intermetallic Au₈In₃ (C2/m) by r²SCAN -> minimum Au–Au interatomic distance 2.87 angstrom, Au–In nearest-neighbor distance 2.90 angstrom